DFT results

NiMn2F6 (nickel manganese fluoride) (P42/mnm) by DFT (r2SCAN) → formation enthalpy -2.7 eV per atom
LiSrBi intermetallic (F-43m) by r²SCAN+rVV10 → cell volume per atom 35 Å^3/atom